First-principles data

formula & symmetry & method & result \\
\hline
Hf$_3$TaAl$_2$C$_2$ & No. 156 & DFT (r2SCAN) & unit cell volume 126.7 Å³; number of atoms in the cell 8 \\
B$_2$SeS & No. 8 & rev-vdW-DF2 & unit cell volume 359.5 Å³; number of formula units Z 6 \\